Calculated properties

K₂SrCu₂Cl₆ (C2/m, #12) by HSE => computed band gap 4.07 eV